CaY2AgAu2Al3 [Amm2] was studied in r2SCAN meta-GGA, where its energy above the ground-state hull equals 44 meV/atom, its atomization energy per atom equals 4.09 eV per atom, its DOS at E$_{F}$ equals 0.53 per eV per atom, its Sommerfeld parameter γ from the bare DOS at E$_{F}$ equals 11.25 mJ/(mol K²), its mass density equals 7.01 g cm⁻³ and its energy of formation including the spin-orbit interaction equals -0.689 eV per atom. Within r2SCAN meta-GGA, La$_{2}$CF [R$\bar{3}$m] is found to have an energy above the ground-state hull of 4 meV/atom, an atomization energy per atom of 5.76 eV per atom, a DOS at E$_{F}$ of 0.37 per eV per atom, a Sommerfeld parameter γ from the bare DOS at E$_{F}$ of 3.48 mJ/(mol K²) and a mass density of 6.54 g cm⁻³. MoWO$_{4}$ [Cmmm] was studied in PBEsol+DMFT, where its linear specific heat coefficient γ equals 5.316 mJ/(mol K²). GaYSr$_{2}$S$_{5}$ [Cmc2$_{1}$] was studied in r2SCAN meta-GGA, where its 50 K vibrational entropy equals 28.8 J/(mol K), its 100 K vibrational entropy equals 93.6 J/(mol K), its 200 K vibrational entropy equals 207.0 J/(mol K), its 298 K vibrational entropy equals 286.2 J/(mol K), its 600 K vibrational entropy equals 436.5 J/(mol K) and its 1000 K vibrational entropy equals 549.9 J/(mol K). CrV$_{8}$ [I4/mmm] was studied in r2SCAN meta-GGA, where its energy above the ground-state hull equals 10 meV/atom, its atomization energy per atom equals 4.53 eV per atom, its DOS at E$_{F}$ equals 1.27 per eV per atom, its Sommerfeld parameter γ from the bare DOS at E$_{F}$ equals 27.00 mJ/(mol K²) and its mass density equals 6.45 g cm⁻³. Within r2SCAN meta-GGA, Zn$_{5}$SrBa$_{4}$ [P4/mmm] is found to have an energy above the ground-state hull of 37 meV/atom, an atomization energy per atom of 1.89 eV per atom, a DOS at E$_{F}$ of 0.70 per eV per atom, a Sommerfeld parameter γ from the bare DOS at E$_{F}$ of 16.6 mJ/(mol K²) and a mass density of 4.85 g cm⁻³. Sc6Se5 [C2/m] was studied in r²SCAN+rVV10, harmonic, at constant volume, where its C$_{V}$(298 K) from r2SCAN harmonic phonons equals 257 J/(mol K). Within r2SCAN meta-GGA, SnMoV$_{4}$ [Cmmm] is found to have an energy above the ground-state hull of 94 meV/atom, an atomization energy per atom of 4.64 eV per atom, a DOS at E$_{F}$ of 0.80 per eV per atom, a Sommerfeld parameter γ from the bare DOS at E$_{F}$ of 11.34 mJ/(mol K²), a mass density of 7.76 g cm⁻³ and an energy of formation including the spin-orbit interaction of -0.047 eV per atom. PdIrTe4 [P2/m] was studied in r²SCAN+rVV10, where its energy above the ground-state hull equals 1 meV/atom, its atomization energy per atom equals 4.02 eV per atom, its DOS at E$_{F}$ equals 0.33 per eV per atom, its Sommerfeld parameter γ from the bare DOS at E$_{F}$ equals 4.62 mJ/(mol K²), its mass density equals 9.12 g cm⁻³ and its energy of formation including the spin-orbit interaction equals -0.339 eV per atom. Within PBEsol+DMFT, TaTi$_{2}$Si$_{6}$ [C222] is found to have a linear specific heat coefficient γ of 6.840 mJ/(mol K²). Within PBEsol+DMFT, NbTa$_{2}$VC$_{4}$ [R3m] is found to have a linear specific heat coefficient γ of 8.920 mJ/(mol K²). AgCuAl2Te4 [I-42m] was studied in r²SCAN+rVV10, where its isochoric molar heat capacity at 50 K equals 80.8 J/(mol K), its isochoric molar heat capacity at 100 K equals 135.2 J/(mol K), its isochoric molar heat capacity at 200 K equals 176.0 J/(mol K), its isochoric molar heat capacity at 298 K equals 188.0 J/(mol K), its isochoric molar heat capacity at 600 K equals 196.8 J/(mol K) and its isochoric molar heat capacity at 1000 K equals 198.4 J/(mol K). Within r2SCAN meta-GGA, ZnRh$_{5}$Ti$_{6}$ [C2/m] is found to have an energy above the ground-state hull of 45 meV/atom, an atomization energy per atom of 5.44 eV per atom, a DOS at E$_{F}$ of 0.67 per eV per atom, a Sommerfeld parameter γ from the bare DOS at E$_{F}$ of 19.1 mJ/(mol K²) and a mass density of 8.07 g cm⁻³. WNb [P4/nmm] was studied in PBEsol+DMFT, where its linear specific heat coefficient γ equals 2.960 mJ/(mol K²). Within DFT (PBEsol), RuSn [Pm-3m] is found to have a linear CTE α$_{avg}$ (300 K) of 9.388 ppm/K, a Gruneisen gamma at 300 K of 2.224, a C$_{p}$(300 K) of 49.00 J/(mol K) and an entropy at 298.15 K of 69.06 J/(mol K). Al$_{8}$Ga$_{2}$Cr [C2/m] was studied in r2SCAN meta-GGA, where its energy above the ground-state hull equals 60 meV/atom, its atomization energy per atom equals 3.46 eV per atom, its DOS at E$_{F}$ equals 0.34 per eV per atom, its Sommerfeld parameter γ from the bare DOS at E$_{F}$ equals 8.8 mJ/(mol K²) and its mass density equals 3.91 g cm⁻³. Within r2SCAN meta-GGA, Sn$_{2}$Pd$_{9}$Te [P4/mmm] is found to have an energy above the ground-state hull of 41 meV/atom, an atomization energy per atom of 4.19 eV per atom, a DOS at E$_{F}$ of 0.39 per eV per atom, a Sommerfeld parameter γ from the bare DOS at E$_{F}$ of 11.2 mJ/(mol K²), a mass density of 11.24 g cm⁻³ and an energy of formation including the spin-orbit interaction of -0.377 eV per atom. Within r2SCAN meta-GGA, BiAgF$_{4}$ [P4/mmm] is found to have a 50 K vibrational entropy of 25.8 J/(mol K), a 100 K vibrational entropy of 72.0 J/(mol K), a 200 K vibrational entropy of 148.2 J/(mol K), a 298 K vibrational entropy of 201.6 J/(mol K), a 600 K vibrational entropy of 301.8 J/(mol K) and a 1000 K vibrational entropy of 377.4 J/(mol K). In the lab, HfSi (Pnma) shows a density of 10.28 g/cm³ (X-ray) and a formation enthalpy of -34 kcal/mol (298 K, listed as formation energy). hafnium monosilicide (HfSi) [Cmcm] was studied in r2SCAN meta-GGA, where its energy above the ground-state hull equals 0.0 meV/atom, its atomization energy per atom equals 6.37 eV per atom, its DOS at E$_{F}$ equals 0.22 per eV per atom, its Sommerfeld parameter γ from the bare DOS at E$_{F}$ equals 1.04 mJ/(mol K²), its mass density equals 10.17 g cm⁻³ and its energy of formation including the spin-orbit interaction equals -0.859 eV per atom. Within r2SCAN meta-GGA, In$_{4}$Rh$_{3}$Ru [P4/mmm] is found to have an energy above the ground-state hull of 31 meV/atom, an atomization energy per atom of 4.43 eV per atom, a DOS at E$_{F}$ of 0.27 per eV per atom, a Sommerfeld parameter γ from the bare DOS at E$_{F}$ of 5.04 mJ/(mol K²) and a mass density of 10.99 g cm⁻³. Within r2SCAN meta-GGA, Hf6Co5Rh [C2/m] is found to have an energy above the ground-state hull of 91 meV/atom, an atomization energy per atom of 6.01 eV per atom, a DOS at E$_{F}$ of 0.47 per eV per atom, a Sommerfeld parameter γ from the bare DOS at E$_{F}$ of 13.2 mJ/(mol K²), a mass density of 12.69 g cm⁻³ and an energy of formation including the spin-orbit interaction of -0.421 eV per atom. Within r2SCAN meta-GGA, GaIn$_{4}$Sr$_{5}$ [P4/mmm] is found to have an energy above the ground-state hull of 45 meV/atom, an atomization energy per atom of 2.65 eV per atom, a DOS at E$_{F}$ of 0.51 per eV per atom, a Sommerfeld parameter γ from the bare DOS at E$_{F}$ of 12.0 mJ/(mol K²) and a mass density of 4.94 g cm⁻³. Within r2SCAN meta-GGA, lithium hexafluorogermanate (Li2GeF6) [P321] is found to have an isochoric molar heat capacity at 50 K of 24.3 J/(mol K), an isochoric molar heat capacity at 100 K of 71.1 J/(mol K), an isochoric molar heat capacity at 200 K of 143.1 J/(mol K), an isochoric molar heat capacity at 298 K of 178.2 J/(mol K), an isochoric molar heat capacity at 600 K of 210.6 J/(mol K) and an isochoric molar heat capacity at 1000 K of 219.6 J/(mol K). YLa$_{2}$Sb$_{3}$ [C2/m] was studied in r²SCAN+rVV10, where its energy above the ground-state hull equals 11 meV/atom, its atomization energy per atom equals 5.00 eV per atom, its DOS at E$_{F}$ equals 0.09 per eV per atom, its Sommerfeld parameter γ from the bare DOS at E$_{F}$ equals 1.26 mJ/(mol K²), its mass density equals 6.13 g cm⁻³ and its energy of formation including the spin-orbit interaction equals -1.475 eV per atom.